Calculated properties

* GaTiF5 (space group C2/c): r2SCAN+U VB1–VB2 splitting 0.72 eV